Simulation summary

[r2SCAN+rVV10] Amm2 BaTiO3(100) on Fm-3m SrF2(110), fit 2: work of separation = 1.38 J/m², shortest distance across = 1.98 Å, interface dipole = 1.18 eV
[r2SCAN+rVV10] Cu(100) (Fm-3m)/InVO4(011) (Cmcm) junction (remark: this method failed a lab check: work of separation): work of separation = 1.31 J/m²
[r2SCAN+rVV10] HfN(001) with an Ir(111) overlayer (remark: this method failed its lab check): work of separation = 4.63 J/m², work of adhesion (at most twice the metal's surface energy) = 4.63 J/m², contact angle = 54 degrees
[r2SCAN+rVV10] Na(111) (Im-3m)/Cu2O(111) (Pn-3m) junction (remark: this method failed a lab check: work of separation): work of separation = 1.19 J/m²
[r2SCAN+rVV10] MgMoO4(110) (C2/m)/BeO(10-10) (P6_3mc) junction: work of separation = 0.986 J/m², shortest distance across = 1.70 Å, interface dipole = -1.12 eV
[r2SCAN+rVV10] La2SiO5(100) (P2_1/c)/Nb2O5(111) (C2/c) junction: work of separation = 1.43 J/m², shortest distance across = 2.02 Å, interface dipole = -1.44 eV
[r2SCAN+rVV10] RuSb2(010) (Pnnm)/KCl(100) (Fm-3m) junction: work of separation = 0.22 J/m², shortest distance across = 3.85 Å, interface dipole = 0.39 eV
[r2SCAN+rVV10] NbP(103) (I4_1md)/GeSb2Te4(0001) (R-3m) junction (remark: this method failed a lab check: work of separation): work of separation = 0.55 J/m²